HSE06+D3 run on UO2(SeO4) (uranyl selenate) (space group P21/c) finished: volume of the unit cell = 482.2 Å³, number of atoms in the cell = 32, volume per atom = 15.07 Å³